{"compound": "Cs₂RbCa₂Mo₂O₁₂As", "space_group": "C2/c", "method": "r2SCAN", "theoretical least direct gap [eV]": 3.69}
{"compound": "VAg₃Te₄", "space_group": "P-43m", "method": "HSE06", "theoretical least direct gap [eV]": 1.38}